Computed values

Q: What does r2SCAN give for tetragonal GdZn2Al2 (I4/mmm, #139) (remark: another spin order may be lower)?
A: The magnetic moment is 7.15 μB/formula unit.

Task: estimate the r2SCAN result for Co2Rh2IrPt2 (C2/m).
Answer: magnetic moment 6.25 μB/formula unit